BeCrN2 (space group P63/mmc) by MACE-MPA-0 (machine-learned potential) → unit cell volume (Z = 2) 58.20 Å³, volume per atom 7.276 Å³
BEuO3 (space group P21) by DFT-r2SCAN → unit cell volume 110.9 Å³, number of atoms in the cell 10, volume per atom 11.09 Å³
B2NbV (space group Amm2) by DFT (LDA) → volume of the unit cell (Z = 2) 79.28 Å³
CrIn2MnO7 (space group C2/m) by r2SCAN+U → unit cell volume (Z = 4) 464.6 Å³, volume per atom 10.56 Å³
SeTeW (space group P-6m2) by DFT (LDA) → unit cell volume 130.9 Å³, number of formula units Z 2
AuHfIn (space group P63/mmc) by DFT-r2SCAN → cell volume V 118.7 Å³, number of atoms in the cell 6
Cu2Mg3O5 (space group C2/m) by r2SCAN+U → unit cell volume 192.4 Å³, number of atoms in the cell 20
LuNaO6Ti2 (space group R3) by DFT-HSE06 → volume of the conventional unit cell (hexagonal axes) 349.2 Å³, number of atoms in the cell 30
NbAu2 (space group P6/mmm) by r2SCAN0 → volume of the unit cell 50.70 Å³, number of formula units Z 1, volume per atom 16.90 Å³
AlCdSSb (space group R3m) by r2SCAN+rVV10 → cell volume (hexagonal axes) 324.0 Å³, number of atoms in the cell 12
B4C (space group Cm) by MACE-MPA-0 (a learned potential that was trained on PBE), at its own relaxed structure and not DFT's → unit-cell volume 219.3 Å³, number of atoms in the cell 30
O6Pb2SnTi (space group Pmm2) by DFT (LDA) → unit cell volume (Z = 1) 127.3 Å³, volume per atom 12.73 Å³
LiPPd (space group F-43m) by DFT-r2SCAN → unit cell volume (Z = 4) 177.7 Å³
CaO4Te (space group I41/a) by DFT-r2SCAN → unit cell volume 316.9 Å³, number of atoms in the cell 24
Zn2Al2SbAsTe2 (space group P21) by DFT-r2SCAN → volume of the unit cell 436.0 Å³, number of atoms in the cell 16
Br3CsK2 (space group Immm) by DFT-HSE06 → cell volume 497.4 Å³, number of formula units Z 2
(CH5N)(C2N2S3) (space group P1) by r2SCAN+D4 → unit-cell volume 209.2 Å³, number of atoms in the cell 14
C2Hf5N6Zr3 (space group Pm) by DFT-r2SCAN → volume of the conventional unit cell (16 atoms) 191.4 Å³, volume per atom 11.96 Å³
NTa2 (space group P-31m) by DFT-PBEsol → unit cell volume (9 atoms) 117.9 Å³
BeO4Se (space group I-4) by LAK → unit cell volume (Z = 2) 154.2 Å³
Al4La2Pd3Sn (space group P-4m2) by DFT-r2SCAN → unit cell volume (10 atoms) 206.1 Å³, volume per atom 20.61 Å³
B6K (space group Pm-3m) by BEEF-vdW → cell volume 75.60 Å³, number of formula units Z 1, volume per atom 10.80 Å³
GeIn2Se (space group I-42d) by r2SCAN+rVV10 → volume of the unit cell (Z = 4) 466.9 Å³, volume per atom 29.18 Å³
Fe4O5 (space group I4/m) by PET-OMat-S (machine-learned potential) → cell volume V 213.1 Å³, number of atoms in the cell 18
LiEuF3 (space group Pm-3m) by DFT-r2SCAN → conventional cell volume 55.70 Å³, number of atoms in the cell 5
Be10ZnCdO12 (space group P1) by optB88-vdW (remark: doubtful: the cell isn't fully relaxed) → unit cell volume 194.6 Å³, number of atoms in the cell 24
Ge4Hf4NbV (space group P4/m) by DFT-HSE06 → volume of the unit cell (Z = 1) 176.0 Å³, volume per atom 17.60 Å³
H5KV2 (space group C2/m) by DFT-r2SCAN → cell volume (Z = 2) 200.2 Å³
HfN4Ti2Zr (space group R-3m) by DFT-PBEsol → conventional cell volume (hexagonal axes) 251.5 Å³, number of formula units Z 3
Fe6O7 (space group P21/c) by r2SCAN+U → volume of the unit cell (52 atoms) 530.9 Å³
Ca3LaFe4C4 (space group I4mm) by DFT-HSE06 → volume of the conventional unit cell 392.9 Å³, number of atoms in the cell 24
Cl3LiNa2 (space group P-3m1) by DFT-r2SCAN → conventional cell volume 121.4 Å³, number of formula units Z 1, volume per atom 20.24 Å³